| Formula | Space group | Functional | Remark | Result |
|---|---|---|---|---|
| SrCa₆Mg₆ | Immm, no. 71 | r²SCAN | - | product of resistivity and electron mean free path along the least favourable axis 20.6 ×10⁻¹⁶ Ω m² |
| LaCuOSe (100) on a BaTe₃ (100) substrate | - | r²SCAN+rVV10 with HSE06 band edges | - | VBO (LaCuOSe relative to BaTe₃) 0.63 eV; CBO (LaCuOSe relative to BaTe₃) 1.87 eV |
| amorphous N₄₁Si₅₉ (density 2.867 g/cm³) | - | r²SCAN+rVV10 | a learned potential made the glass | vibrational specific heat (harmonic, T = 100 K) 0.204 J/g·K; vibrational specific heat (harmonic, T = 150 K) 0.365 J/g·K; vibrational specific heat (harmonic, T = 200 K) 0.503 J/g·K; vibrational specific heat (harmonic, T = 250 K) 0.616 J/g·K; vibrational specific heat (harmonic, T = 300 K) 0.706 J/g·K; vibrational specific heat (harmonic, T = 400 K) 0.835 J/g·K |
| Tb₇FeI₁₂ | R-3, no. 148 | r²SCAN+rVV10 | - | average Bader charge of Tb 1.54 e; average Bader charge of Fe -2.49 e; average Bader charge of I -0.69 e |